DFT results

Ba2HOAt (C2/m) by r²SCAN+rVV10 → effective hole mass parallel to b 1.9 m_0, m*_h,a 2.1 m_0